DFT results

According to DD-RSH-CAM, ordered ScSi0.5Ge0.5S3 [No. 146] has a calculated minimum direct band gap of 2.523 eV.